HSE06 hybrid DFT gives SrHSBr (P63mc) a unit-cell volume of 240.6 Å³, a number of atoms in the cell of 8 and a volume per atom of 30.07 Å³. HISS gives SnCdPb2S4 (R-3m) a volume of the unit cell (hexagonal axes) of 580.7 Å³ and a number of atoms in the cell of 24. r²SCAN+rVV10 predicts that AgCsSiTe3 (P2221) has a volume of the unit cell of 444.1 Å³ and a number of atoms in the cell of 12. r2SCAN meta-GGA gives Sn4CuNi (P4/mmm) a volume of the conventional unit cell of 126.6 Å³ and a number of formula units Z of 1. SevenNet-0 (machine-learned potential) predicts that SnMgO3 (Cmcm) has a unit cell volume (Z = 4) of 225.2 Å³. r2SCAN meta-GGA gives TiPt8 (I4/mmm) a volume of the conventional unit cell (18 atoms) of 272.7 Å³. DFT (PBEsol) predicts that SnGe4Si (Imm2) has a unit cell volume (12 atoms) of 290.8 Å³. HSE06 hybrid DFT gives SnCa2S3 (P-3m1) a unit cell volume (Z = 1) of 143.4 Å³ and a volume per atom of 23.90 Å³.